Simulation summary

| crystal | symmetry | theory | stabilisation energy of the lowest-energy order found (collinear or non-collinear) with respect to the candidate's own magnetic order [meV per magnetic atom] | energy gain of noncollinear order at fixed geometry [meV per magnetic atom] | E(lowest collinear) − E(noncollinear) [meV per magnetic atom] | energy gain of noncoplanar order over the lowest coplanar or collinear state [meV per magnetic atom] | EFM − E_min (minimum over collinear and non-collinear orders) [meV per magnetic atom] | magnetisation with non-collinear order allowed [T] |
|---|---|---|---|---|---|---|---|---|
| infinite-layer SrCuO2 | P4/mmm, #123 | r2SCAN+U | 0.0 | 0.0 | 0.0 | 0.0 | 129 | 0.00 |